Computed values

triclinic RbHSeO₃ (11-1) [#2]
functional: r2SCAN
surface energy: 0.17 J/m²

monoclinic Ca₂Ag₅Bi₅Ge₅(OH)Se₁₆F (001) [#11]
functional: r²SCAN+rVV10
surface energy: 0.36 J/m²

rhombohedral CsAcS₂ (11-20) [#160], 6.6 Å film
functional: mBEEF
remark: doubtful: it includes the strain energy of another functional's geometry
surface energy: 0.59 J/m²

LaAg2In [Fm-3m], (331) surface
functional: r2SCAN
surface energy: 0.99 J/m²

orthorhombic PtSn₄ (111) [#68]
functional: PBEsol
surface energy: 0.69 J/m²

tetragonal TaNb₂Mn₃ (110) [#123], 6.4 Å film
functional: HSE06
remark: doubtful: it includes the strain energy of another functional's geometry
surface energy: 1.54 J/m²

tetragonal CaCu₆Ge₂ (113) [#123]
functional: r2SCAN
surface energy: 1.24 J/m²

tetragonal LiBH₄ (100) [#86]
functional: r2SCAN
remark: perhaps lowered by a distortion
surface energy: 0.13 J/m²

rhombohedral ZnAl₄ (01-12) [#166]
functional: r2SCAN
surface energy: 0.99 J/m²

A15 Ta3Au [Pm-3n], (321) surface
functional: r²SCAN+rVV10
surface energy: 2.87 J/m²

Heusler Pd₂ZrAl (110), Pd₂ZrAl-terminated, with Pd₂ZrAl beneath
functional: r2SCAN
surface energy: 1.50 J/m²

monoclinic CsCOF₃ (10-1) [#14]
functional: r²SCAN+rVV10
surface energy: 0.20 J/m²

TiMn15Ni16 [Fm-3m], (111) surface
functional: r2SCAN
surface energy: 2.18 J/m²

cubic ZnCo₂Se₄ (110) [#227], no spin
functional: r²SCAN+rVV10
remark: may be polar
surface energy: 1.03 J/m²

foordite (SnNb₂O₆), (100) surface
functional: r2SCAN
surface energy: 0.43 J/m²

tetragonal Ba₄AuGa (101) [#123], terminated by 2 Ba, with AuGa beneath
functional: r²SCAN+rVV10
surface energy: 0.65 J/m²

AgSn4 [P4/nbm], (101) surface, 4.4 Å film
functional: SOGGA
remark: doubtful: it includes the strain energy of another functional's geometry
surface energy: 0.61 J/m²

ScTi4N4 [I4/m], (001) surface
functional: r2SCAN
surface energy: 1.58 J/m²

Ag3Cu [P-6m2], (11-20) surface, 7.0 Å film
functional: HSEsol
remark: doubtful: it includes the strain energy of another functional's geometry
surface energy: 1.09 J/m²

monoclinic ThTi₂O₆ (111) [#15], O-terminated, with O and TiO₂ beneath
functional: r2SCAN
surface energy: 0.91 J/m²

inverse spinel MgGa₂O₄ (110) [#91], terminated by a half layer of Ga, with MgGaO₄ beneath
functional: r2SCAN
surface energy: 1.36 J/m²

monoclinic Sc₂Zr₂O₇ (110) [#12], 10.6 Å film
functional: HSE06
remark: doubtful: the reference from which the result counts may be unsound
surface energy: 0.78 J/m²

A15 Ta₃Sn (100)
functional: r²SCAN+rVV10
surface energy: 2.56 J/m²

orthorhombic MgHf₂In₃ (001) [#65], terminated by a half layer of MgIn₂, with Hf₂In beneath
functional: r2SCAN
surface energy: 1.36 J/m²

orthorhombic ZrMnGe (010) [#62], 7.4 Å film
functional: SCAN+rVV10
remark: doubtful: it includes the strain energy of another functional's geometry
surface energy: 2.21 J/m²

α-BaCu₂S₂ (001), 10.2 Å film
functional: LDA
remark: doubtful: it includes the strain energy of another functional's geometry
surface energy: 0.92 J/m²

2H-YCuO₂ (21-30) [#194]
functional: r2SCAN
surface energy: 1.05 J/m²

cubic InSi₂₃ (211) [#223]
functional: r2SCAN
surface energy: 1.06 J/m²

Nb3WOs [R-3m], (10-14) surface
functional: r2SCAN
surface energy: 3.11 J/m²

tetragonal CaZnF₄ (001) [#88], terminated by 2 F, with CaZn beneath
functional: r2SCAN
surface energy: 0.61 J/m²

NbNiGe [Pnma], (210) surface, ending in Ge over Nb
functional: r2SCAN
surface energy: 1.97 J/m²

cubic Mg₃GeN (111) [#221]
functional: r2SCAN
surface energy: 1.09 J/m²